## rhombohedral Bi2Se3 [R-3m]
PBE+D3(BJ) results
volume of the unit cell (hexagonal axes): 422.5 Å³
number of atoms in the cell: 15
volume per atom: 28.17 Å³

## ZnCeSbO [P4/nmm]
r2SCAN+rVV10 results
volume of the unit cell: 164.6 Å³
number of formula units Z: 2
volume per atom: 20.58 Å³

## CaSiTeO6 [P312]
revTPSS results
volume of the unit cell: 108.1 Å³
number of formula units Z: 1
volume per atom: 12.01 Å³

## TaAsO4 [Cc]
r2SCAN meta-GGA results
volume of the unit cell: 320.9 Å³
number of atoms in the cell: 24

## LaHfNbO6 [P-31c]
r2SCAN meta-GGA results
volume of the unit cell (18 atoms): 257.7 Å³
volume per atom: 14.31 Å³

## CuTaGe [P63/mmc]
HISS results
volume of the unit cell (Z = 2): 87.22 Å³

## AlCoIrHf [I-4m2]
SevenNet-0 (machine-learned potential) results
volume of the unit cell: 119.4 Å³
number of atoms in the cell: 8
volume per atom: 14.93 Å³

## ZrCuSn [P63mc]
r2SCAN+D3(BJ)-ATM results
volume of the unit cell (Z = 2): 111.2 Å³
volume per atom: 18.54 Å³

## RuYSb2 [P4/nmm]
r2SCAN meta-GGA results
volume of the unit cell (8 atoms): 184.3 Å³
volume per atom: 23.04 Å³

## Nb2SSeTe2 [P3m1]
rev-vdW-DF2 results
volume of the unit cell (6 atoms): 140.3 Å³

## V2GaAlO8 [Cm]
r2SCAN meta-GGA results
volume of the unit cell: 263.8 Å³
number of formula units Z: 2
volume per atom: 10.99 Å³

## Ag5IO6 [R-3c]
revTPSS results
volume of the unit cell (hexagonal axes, Z = 6): 966.2 Å³
volume per atom: 13.42 Å³